compound & symmetry & method & result \\
\hline
PbSe & Cmcm & DFT-LDA & conventional cell volume 212.4 Å³; number of atoms in the cell 8 \\
Li3AuTe2 & I4132 & r2SCAN meta-GGA & volume of the conventional unit cell 1119 Å³; number of formula units Z 8; volume per atom 23.31 Å³ \\
Al$_{4}$TeSe$_{2}$S & #156 & PBE+D3(BJ) & conventional cell volume 200.5 Å³; number of formula units Z 1; volume per atom 25.06 Å³ \\
NiCo$_{2}$(AsO$_{4}$)$_{2}$ & #14 & r2SCAN+U & unit cell volume (Z = 2) 307.3 Å³ \\
Co$_{2}$NiCu$_{2}$ & #166 & EAM (force field) & cell volume (hexagonal axes) 170.4 Å³; number of formula units Z 3; volume per atom 11.36 Å³ \\
Cu$_{4}$OSe & #215 & DFT (PBEsol) & cell volume V (6 atoms) 101.6 Å³ \\
Rb6K2Na3InAl4F24 & Cm & r2SCAN meta-GGA & unit cell volume (80 atoms) 1170 Å³ \\
MnPb$_{4}$S$_{2}$Te$_{3}$ & #107 & DFT (PBEsol) & conventional cell volume (Z = 2) 571.6 Å³ \\
Sr$_{4}$MgTi$_{3}$O$_{12}$ & #229 & r2SCAN meta-GGA & conventional cell volume 487.2 Å³; number of formula units Z 2; volume per atom 12.18 Å³ \\
MnMo$_{3}$ & #166 & PET-OMat-S (machine-learned potential) & cell volume V (hexagonal axes) 174.4 Å³; number of formula units Z 3 \\
Ga$_{5}$InN$_{6}$ & #10 & PET-MAD-S 1.6 (machine-learned potential) & volume of the unit cell 119.2 Å³; number of formula units Z 1 \\
ScHfRuPt & F-43m & MACE-MPA-0 (machine-learned potential) & cell volume V 276.1 Å³; number of formula units Z 4; volume per atom 17.26 Å³ \\
Sc$_{3}$CuAu$_{2}$Si$_{3}$ & #38 & vdW-DF2 & unit cell volume (18 atoms) 329.0 Å³ \\
InScO$_{3}$ & #194 & PW91 & cell volume V (10 atoms) 132.0 Å³ \\
KY$_{2}$Bi$_{20}$Cu$_{12}$O$_{24}$Se$_{10}$ & #99 & r2SCAN+rVV10 & volume of the unit cell (Z = 1) 1213 Å³ \\
Li$_{2}$MoCl$_{6}$ & #148 & r2SCAN+U+rVV10 & unit cell volume (hexagonal axes) 577.8 Å³; number of atoms in the cell 27 \\